Computed values

Q: What does DFT-PBEsol give for Ir6NiGa5 in Immm?
A: The net moment is 0.87 μB per formula unit.

Q: What does r2SCAN+rVV10 give for CsAu5Ga8 in P4/mmm, tetragonal?
A: The magnetic moment is 0.00 μB per formula unit.

Q: What does DFT-r2SCAN give for Zr(HPO4)F2 in P2?
A: The magnetic moment is 0.00 μB per formula unit.

Q: What does DFT-r2SCAN give for Y4CuBi in P21/m, monoclinic?
A: The magnetic moment per formula unit is 1.71 μB.

Q: What does DFT-r2SCAN give for K4(CO3)(O2) in Cm, monoclinic?
A: The total spin moment is 0.00 μB per formula unit.

Q: What does DFT-r2SCAN give for HfCo4Rh in F-43m, cubic?
A: The magnetic moment is 7.06 μB/formula unit.

Task: estimate the DFT-r2SCAN result for ErZrMn4Si4 in P4/mmm, tetragonal (remark: 4f moments left out).
Answer: magnetic moment 0.00 μB/formula unit

Task: estimate the r2SCAN+D4 result for PtIrTe2 in R3m, rhombohedral.
Answer: total spin moment 0.00 μB/formula unit

Q: What does DFT-PBE give for Ti2Ta2Co2C in I-4m2, tetragonal?
A: The magnetic moment is 0.16 μB per formula unit.

Q: What does r2SCAN+U give for Sr3FeMoO7 in I4mm?
A: The total magnetic moment is 0.00 μB per formula unit.

Task: estimate the HSEsol result for Cs7KPd4I24 in I-42m, tetragonal.
Answer: net magnetic moment 0.00 μB per formula unit

Task: estimate the DFT-r2SCAN result for Li7Sr2CuN4 in Imm2.
Answer: net magnetic moment 0.00 μB/formula unit

Q: What does DFT-r2SCAN give for V2Au4Al2C in P-3m1?
A: The total spin moment per formula unit is 0.00 μB.

Task: estimate the DFT-r2SCAN result for Ta4NbFe in C2/m, monoclinic (remark: another spin order may be lower).
Answer: net moment 0.54 μB/formula unit

Task: estimate the DFT-r2SCAN result for Ba24ZrMo7O48 in P1 (remark: the magnetic order is undecided).
Answer: total spin moment per formula unit 2.00 μB

Q: What does rev-vdW-DF2 give for Cs2AuCl6 in Cmmm, orthorhombic?
A: The magnetic moment per formula unit is 0.00 μB.

Task: estimate the r2SCAN+rVV10 result for RbGdCdSe3 in Cmcm, orthorhombic.
Answer: net magnetic moment 0.00 μB per formula unit

Task: estimate the r2SCAN+D3(BJ) result for Nb2MoVS8 in Pmm2, orthorhombic (remark: another spin order may be lower).
Answer: net moment 2.26 μB per formula unit

Task: estimate the r2SCAN+rVV10 result for LiHgZnInS4 in I-4, tetragonal.
Answer: magnetic moment per formula unit 0.00 μB

Q: What does DFT-r2SCAN give for Sr3VO4 in Pm-3m?
A: The total magnetic moment is 0.00 μB per formula unit.

Task: estimate the DFT-r2SCAN result for Mn3CoGe in P213, cubic (remark: the magnetic order is undecided).
Answer: total spin moment per formula unit 6.31 μB

Task: estimate the r2SCAN+rVV10 result for Hf2BBi in P63/mmc.
Answer: magnetic moment 0.00 μB per formula unit

Task: estimate the DFT-PBEsol result for Th3UC4 in Cmmm, orthorhombic.
Answer: total spin moment per formula unit 0.00 μB

Q: What does r2SCAN+U give for SrLaVO4 in I4mm, tetragonal?
A: The net moment per formula unit is 0.00 μB.